DFT results

Q: What does r²SCAN give for tetragonal lanthanum silver antimonide (La5Ag2Sb) (space group I4/mcm, tetragonal)?
A: The energy above hull is 41 meV/atom, the cohesive energy is 3.99 eV/atom, the states at Fermi level is 1.00 per eV per atom, the unenhanced Sommerfeld coefficient is 18.80 mJ/(mol K²), the density is 6.89 g/cm³ and the formation energy with spin-orbit coupling is -0.502 eV/atom.

Task: estimate the r²SCAN result for triclinic intermetallic MoNi4Pd2 (space group P1, triclinic).
Answer: energy above hull 87 meV/atom, cohesive energy 4.60 eV/atom, states at Fermi level 0.94 per eV per atom, unenhanced Sommerfeld coefficient 15.54 mJ/(mol K²) and density 10.36 g/cm³